Computed values

We ran DFT-r2SCAN on Sr2TiVN4 (No. 129) and found that its volume of the unit cell is 226.7 Å³ and its number of formula units Z is 2.
We ran DFT-r2SCAN on LiVF5 (No. 15) and found that its cell volume V is 342.4 Å³ and its number of atoms in the cell is 28.